Computed values

Ba₃ZrS₅ (space group P4/mmm, #123) was studied in r2SCAN+rVV10, where its bulk modulus K equals 57 GPa. Within r2SCAN+U, NaNiCr(PO4)2 (space group Cm) is found to have a bulk modulus K of 99 GPa. Within DFT-r2SCAN, C38-type MnAlGe is found to have a bulk modulus K of 110 GPa. Within r2SCAN+U, NiFe₃O₅F (space group P2₁, #4) is found to have a bulk modulus K of 192 GPa.